Computed values

When Heusler Mn$_{2}$VAl is calculated with r2SCAN, the unit cell volume (16 atoms) is 222.4 Å³.
We ran SCAN on 3C-SiC (F-43m) and found that its unit cell volume (8 atoms) is 82.41 Å³.